First-principles data

r2SCAN meta-GGA predicts that La4Rh3Pd (space group Pmm2) has an elastic constant C44 of 36.0 GPa, an elastic constant C55 of 13.5 GPa and an elastic constant C66 of 16.2 GPa.
r2SCAN meta-GGA gives rocksalt protactinium monocarbide an imaginary part of the interband dielectric function at 3 eV of 9.5 and an imaginary part of the interband dielectric function at 5 eV of 9.9.
r2SCAN+rVV10 gives CsGdSiS₄ (space group P2₁2₁2₁) a ⟨q_Bader⟩(Cs) of 0.84 e, a ⟨q_Bader⟩(Gd) of 1.96 e, a ⟨q_Bader⟩(Si) of 2.71 e and a ⟨q_Bader⟩(S) of -1.38 e.
r2SCAN meta-GGA predicts that V2Ni12P7 (space group P-6) has a theoretical energy band gap of 0.00 eV.